Computed values

We ran r²SCAN+rVV10 on YLaO2I2 (P4mm) and found that its net magnetic moment μ is 0.00 μB per atom.

When MnSb2S4 (Pnma) is calculated with r²SCAN+rVV10, the net magnetic moment μ is 0.00 μB per atom.

We ran DFT-r2SCAN on SnK2I4 (C2/m) and found that its net magnetic moment μ is 0.00 μB per atom.

We ran r²SCAN+rVV10 on YCa4O4N (I4/mmm) and found that its net magnetic moment μ is 0.00 μB per atom.

When thorium monotelluride (P63/mmc) is calculated with r²SCAN+rVV10, the net magnetic moment μ is 0.00 μB per atom.

We ran DFT-PBE on D022 titanium trialuminide and found that its net magnetic moment μ is 0.00 μB per atom.

We ran r²SCAN0 on Be2CaO3 (Cmc21) and found that its net magnetic moment μ is 0.00 μB per atom.

When cubic K2LiAlF6 (Fm-3m) is calculated with DFT-r2SCAN, the net magnetic moment μ is 0.00 μB per atom.

When ordered Hf0.5Ti0.5Re (Fm-3m) is calculated with DFT-r2SCAN, the net magnetic moment μ is 0.00 μB per atom.

When K4Br3Cl (Pm-3m) is calculated with r²SCAN+rVV10, the net magnetic moment μ is 0.00 μB per atom.

When In4Na3KO8 (R-3m) is calculated with DFT-r2SCAN, the net magnetic moment μ is 0.00 μB per atom.

We ran DFT-PBE on In3Ac4 (I-43d) and found that its net magnetic moment μ is 0.00 μB per atom.

When Dy3O4I (Cmcm) is calculated with DFT-PBE (remark: 4f moments left out), the net magnetic moment μ is 0.00 μB per atom.

When Mn3FeO8H (Cm) is calculated with DFT-r2SCAN, the net magnetic moment μ is 0.15 μB per atom.

We ran DFT-r2SCAN on NbTiLaO6 (P3) and found that its net magnetic moment μ is 0.00 μB per atom.

We ran DFT-PBEsol on PtBaNaH5 (Imm2) and found that its net magnetic moment μ is 0.00 μB per atom.

We ran DFT-r2SCAN on In2LiP2 (R-3m) and found that its net magnetic moment μ is 0.00 μB per atom.

We ran r²SCAN+U on ScMnNa2O3F (P4/nmm) and found that its net magnetic moment μ is 0.00 μB per atom.

When Zn2Cd2KSb3 (P63/mmc) is calculated with r²SCAN+rVV10, the net magnetic moment μ is 0.00 μB per atom.

We ran r²SCAN+U on Ra2FeTaO6 (P4/mmm) and found that its net magnetic moment μ is 0.00 μB per atom.

When Ta3AlC2 (P63/mmc) is calculated with DFT-r2SCAN, the net magnetic moment μ is 0.00 μB per atom.

When BiLaTe3 (C2/m) is calculated with r²SCAN+rVV10, the net magnetic moment μ is 0.00 μB per atom.

When gallium oxychloride (Pca21) is calculated with r²SCAN+rVV10, the net magnetic moment μ is 0.00 μB per atom.

We ran DFT-r2SCAN on ThCr2Si2-type Pd2BaAs2 and found that its net magnetic moment μ is 0.00 μB per atom.

When ZnTh2Si2 (Immm) is calculated with DFT-r2SCAN, the net magnetic moment μ is 0.00 μB per atom.

We ran DFT-r2SCAN on Li2PdPt (P63/mmc) and found that its net magnetic moment μ is 0.00 μB per atom.

We ran r²SCAN+rVV10 on Co3SiGe (P-6m2) (1 + 1 superlattice) and found that its net magnetic moment μ is 0.52 μB per atom.

We ran DFT-r2SCAN on Li2MoO6Te (R3) and found that its net magnetic moment μ is 0.00 μB per atom.

We ran DFT-PBEsol on LaCsO2 (P63/mmc) and found that its net magnetic moment μ is 0.00 μB per atom.

We ran r²SCAN+rVV10 on NaCl-type scandium bismuthide and found that its net magnetic moment μ is 0.00 μB per atom.

We ran DFT-PBEsol on NaLi3BaTe3 (Pmm2) and found that its net magnetic moment μ is 0.00 μB per atom.

When TlLaTe2 (R-3m) is calculated with r²SCAN+rVV10, the net magnetic moment μ is 0.00 μB per atom.